Computed values

## NbTa₂Te₄ in No. 6
PBEsol+DMFT results
long-time d-shell moment in the paramagnet (maximum over sites): 0.118 μ_B
largest unscreened (instantaneous) d-shell local moment: 1.712 μ_B
quasiparticle mass renormalisation: 1.039